Simulation summary

| Crystal | Symmetry | System | Functional | Remark | Mean electron mass [m_e] |
|---|---|---|---|---|---|
| AgLiCl4 | C2/c, no. 15 | - | r2SCAN+rVV10 | - | 1.40 |
| CuK2HCl6 | P21/c, no. 14 | - | r2SCAN+rVV10 | - | 1.90 |
| ZnErCsSe3 | Cmcm, no. 63 | - | r2SCAN+rVV10 | - | 0.57 |
| CrAuS4 | P2/m, no. 10 | - | r²SCAN | - | 0.50 |
| Zr2MnTl2S6 | C2/m, no. 12 | - | r2SCAN+rVV10 | - | 1.00 |
| C3ClN | P21/m | - | r2SCAN+D3(BJ) | - | 1.18 |
| TiSn2O4 | P42/mbc, no. 135 | - | GGA-PBEsol | - | 1.22 |
| YUO4 | R-3m | - | r2SCAN+U | - | 12.00 |
| Sn2CsBr5 | I4/mcm, no. 140 | - | GGA-PBEsol | doubtful | 0.40 |
| LuCsCl2Br2 | R3m, no. 160 | external pressure of 1.5 GPa | rev-vdW-DF2 | doubtful | 1.71 |
| C7H8N4S | P21, no. 4 | external pressure of 2 GPa | TM | - | 5.72 |
| MoGd6O12 | R-3, no. 148 | - | r²SCAN | - | 9.10 |
| Ba3SeO6 | R-3 | - | r²SCAN | - | 0.64 |
| BiCa2Rb2As | P4mm, no. 99 | - | r2SCAN+rVV10 | - | 0.22 |
| Ba2SeH2 | I4/mmm, no. 139 | - | r2SCAN+D3(BJ) | - | 0.50 |
| GdBiO3 | Cm | - | r²SCAN | - | 0.83 |